DFT results

Task: estimate the DFT (r2SCAN) result for the (010) surface plane of CrB-type SiYb (Cmcm, #63).
Answer: molecular NH$_3$ adsorption energy (DFT, r2SCAN) -0.79 eV